Simulation summary

formula, space group, theory, imaginary part of the interband dielectric function at 3 eV, imaginary part of the interband dielectric function at 5 eV
tetragonal ScTi₂ZnC, P4/mmm, DFT-r2SCAN, 12, 9.6